{"formula": "KLaBr4", "sg": "P4/mmm", "xc": "LDA+SOC", "G_Hill [GPa]": 12.84, "Young's modulus (Voigt–Reuss–Hill average) [GPa]": 33.76, "elastic tensor component C11 [GPa]": 57.21, "elastic tensor component C12 [GPa]": 35.35, "elastic tensor component C13 [GPa]": 14.91}
{"formula": "HfH2S2", "sg": "C2/m", "case": "on the lattice of HfH2Se2", "xc": "rev-vdW-DF2", "G_Hill [GPa]": 11.16, "Young's modulus (Voigt–Reuss–Hill average) [GPa]": 25.26, "ν (Hill average)": 0.131}